DFT results

orthorhombic YPdAg [Cmcm]; r²SCAN; C44 19.8 GPa; C55 44.9 GPa; C66 42.0 GPa
MnCo2 [I4/mmm]; r²SCAN; C11 280 GPa; C12 130 GPa; C13 134 GPa; C33 257 GPa; C44 147 GPa; C66 149 GPa
BaTe2F10 [C2/c]; r2SCAN+rVV10; C44 24.3 GPa; C55 20.5 GPa; C66 11.6 GPa; C15 -5.4 GPa; C25 -0.3 GPa; C35 9.1 GPa
MgPdAgAl [F-43m]; r²SCAN; C11 145 GPa; C12 98.2 GPa; C44 67.3 GPa
alpha-Cs$_{2}$CdI$_{4}$ [P2$_{1}$/m]; r2SCAN+rVV10; C46 1.3 GPa
triclinic Sr$_{2}$Ru$_{7}$O$_{18}$ [P-1]; r²SCAN; C24 -24.1 GPa; C25 0.0 GPa; C26 -21.5 GPa; C34 -7.4 GPa; C35 -22.2 GPa; C36 7.2 GPa
hexagonal Ba$_{4}$RuCuZn$_{2}$ [P-6m2]; r2SCAN+rVV10; C11 43.6 GPa; C12 26.4 GPa; C13 7.9 GPa; C33 23.0 GPa; C44 2.3 GPa
monoclinic Mn$_{2}$V$_{3}$O$_{8}$ [C2/m]; r2SCAN+U; C11 237 GPa; C12 92.3 GPa; C13 119 GPa; C22 217 GPa; C23 116 GPa; C33 253 GPa
monoclinic BaTmFe$_{4}$O$_{7}$ [P2$_{1}$]; r2SCAN+U; C44 46.5 GPa; C55 33.2 GPa; C66 48.4 GPa; C15 -6.7 GPa; C25 -1.5 GPa; C35 2.6 GPa
M′-type NdTaO$_{4}$; r²SCAN; C11 290 GPa; C12 105 GPa; C13 131 GPa; C22 206 GPa; C23 99.7 GPa; C33 295 GPa
rhombohedral Cu$_{3}$Mo$_{4}$O$_{12}$ [R-3]; r2SCAN+U; C15 -10.4 GPa
triclinic NiFe$_{3}$V$_{2}$(PO$_{4}$)$_{6}$ [P1]; r2SCAN+U; C24 -18.7 GPa; C25 -3.8 GPa; C26 -20.9 GPa; C34 -14.8 GPa; C35 -22.9 GPa; C36 -9.5 GPa
triclinic Pb$_{2}$VO$_{2}$F$_{5}$ [P-1]; r²SCAN; C45 -0.7 GPa; C46 -6.1 GPa; C56 -2.6 GPa
triclinic CaVO$_{3}$ [P-1]; r2SCAN+U; C24 -13.6 GPa; C25 27.8 GPa; C26 1.5 GPa; C34 -4.2 GPa; C35 -2.7 GPa; C36 -3.1 GPa
monoclinic Ni$_{8}$Ir$_{2}$Zn [C2/m]; r²SCAN; C44 146 GPa; C55 65.7 GPa; C66 138 GPa; C15 -28.7 GPa; C25 0.7 GPa; C35 15.0 GPa
C8H10Cd2N4O10S [P-1]; r2SCAN+rVV10; C24 -2.5 GPa; C25 -0.4 GPa; C26 -1.7 GPa; C34 -23.2 GPa; C35 1.4 GPa; C36 0.9 GPa
La2N2Se [C2/c]; r²SCAN; C46 -13.2 GPa
monoclinic Na$_{2}$Cu$_{2}$B$_{12}$O$_{21}$ [C2/c]; r²SCAN; C46 5.0 GPa
orthorhombic NiGeAs [Pmn2$_{1}$]; r²SCAN; C44 112 GPa; C55 41.9 GPa; C66 110 GPa
C₁₃H₁₃AgN₄O₃S [P1̄]; r2SCAN+rVV10; C44 7.0 GPa; C55 14.9 GPa; C66 6.5 GPa; C14 0.1 GPa; C15 5.2 GPa; C16 1.7 GPa
tetragonal VMn$_{2}$CoIr$_{2}$Ga$_{2}$ [P-4m2]; r²SCAN; C11 330 GPa; C12 65.5 GPa; C13 155 GPa; C33 240 GPa; C44 130 GPa; C66 48.6 GPa
MnP4O12 [P21]; r2SCAN+U; C11 109 GPa; C12 26.8 GPa; C13 21.5 GPa; C22 110 GPa; C23 3.4 GPa; C33 38.0 GPa
monoclinic BaCuInF$_{7}$ [C2/c]; r²SCAN; C44 26.0 GPa; C55 27.9 GPa; C66 31.1 GPa; C15 -8.8 GPa; C25 -6.5 GPa; C35 -11.4 GPa
NbV2Ga4 [I4/mmm]; r²SCAN; C11 265 GPa; C12 120 GPa; C13 61.2 GPa; C33 240 GPa; C44 86.2 GPa; C66 143 GPa